DFT results

Q: What does r2SCAN+rVV10 give for Cu2ICl [P-4m2]?
A: The unit cell volume is 90.68 Å³ and the number of formula units Z is 1.

Q: What does r2SCAN0 give for Ba₂Mg₂As₂O [I4/mmm]?
A: The unit cell volume is 327.1 Å³, the number of formula units Z is 2 and the volume per atom is 23.36 Å³.

Task: estimate the r2SCAN+rVV10 result for Hf₂BCl₂ [R-3m].
Answer: unit cell volume (hexagonal axes) 277.8 Å³ and number of formula units Z 3

Q: What does HSE06+D3 give for MgSn2ZnO4 [Imm2]?
A: The cell volume V is 266.5 Å³ and the number of formula units Z is 2.

Task: estimate the DFT (PBEsol) result for Pd₄NiCuSn₂ [Pmmm].
Answer: conventional cell volume 118.7 Å³, number of atoms in the cell 8 and volume per atom 14.83 Å³

Task: estimate the OFR2 result for fluorite-type PtSn₂ [Fm-3m].
Answer: cell volume V (12 atoms) 269.3 Å³

Task: estimate the r2SCAN+rVV10 result for K₂Be₃O₃S [P321].
Answer: unit cell volume 166.9 Å³ and number of formula units Z 1

Task: estimate the r2SCANh+SOC result for silver thioarsenate [Pmn2₁].
Answer: unit cell volume (16 atoms) 361.5 Å³

Task: estimate the r2SCAN+U result for Li2Fe3Mo3O8 [C2/m].
Answer: conventional cell volume (32 atoms) 337.9 Å³

Q: What does r2SCAN meta-GGA give for MgTi₃N₄ [Cmmm]?
A: The conventional cell volume is 153.6 Å³ and the number of atoms in the cell is 16.

Task: estimate the PET-OMat-S (machine-learned potential) result for CoNi₆AgAl₈ [Cmmm].
Answer: cell volume (32 atoms) 399.9 Å³

Task: estimate the r2SCAN meta-GGA result for InAl₇N₂P₆ [Pmm2].
Answer: volume of the unit cell 289.2 Å³, number of formula units Z 1 and volume per atom 18.07 Å³

Q: What does DFT (PBEsol) give for NbVN₂ [Pmm2]?
A: The conventional cell volume (4 atoms) is 38.20 Å³.

Q: What does HSE06 hybrid DFT give for LuInV₂O₈ [I-4m2]?
A: The unit-cell volume is 299.6 Å³ and the number of atoms in the cell is 24.

Q: What does OFR2 give for Zn₃P₂S₈ [P-4n2]?
A: The volume of the conventional unit cell is 544.4 Å³, the number of atoms in the cell is 26 and the volume per atom is 20.94 Å³.

Q: What does DFT (PBE) give for Ta4As3P [C2]?
A: The volume of the conventional unit cell is 275.1 Å³, the number of atoms in the cell is 16 and the volume per atom is 17.19 Å³.